Calculations on WF₅ (space group No. 15) with r²SCAN+U+rVV10 yield a number of 5d electrons per tungsten atom in filled states of 2.9, a barycentre of the filled part of the W 5d band referenced to the valence band edge E_v of -5.51 eV, a number of 2p electrons per fluorine atom in filled states of 5.5 and a barycentre of the filled part of the F 2p band referenced to the valence band edge E_v of -4.94 eV.

Calculations on GaCrO₃(201) (space group No. 15) with r²SCAN+U yield a surface energy per unit area of 1.4 J m⁻².

With r²SCAN, we obtain for Au2AgZn (space group P4/mmm) a cell length a of 3.017 Å, a c lattice constant of 7.253 Å, a mass per unit volume of 14.27 g/cm3, an average nearest-neighbor distance of 2.748 Å and a minimum atomic pair distance r_min of 2.694 Å.

With r²SCAN+rVV10, we obtain for LaMgInBi3 (space group P21/m) a resistivity–mean free path product along the worst axis of 139 ×10⁻¹⁶ Ω m².

With r²SCAN with HSE06's shift, we obtain for melt-quenched amorphous Al₁₉.₅Y₉.₅Hf₉.₂O₆₁.₈ (remark: a learned potential made the glass) a calculated Tauc gap of 5.833 eV and an index of refraction (n) for 633 nm light of 1.872.

With r²SCAN, we obtain for PuIr₆Si₄ (space group No. 187) a formation energy of -0.9 eV per atom.

Calculations on bridgmanite (MgSiO₃) (at 600 K) with r²SCAN yield a lattice thermal conductivity along the a axis within a single 100 nm grain of 6.3 W m⁻¹ K⁻¹, a lattice thermal conductivity along the b axis within a single 100 nm grain of 6.5 W m⁻¹ K⁻¹ and a κ_L along c in a single 100 nm grain of 6.4 W m⁻¹ K⁻¹.

With r²SCAN+rVV10, we obtain for HfTi2B6 (space group P6/mmm) a calculated bandgap energy of 0.0 eV.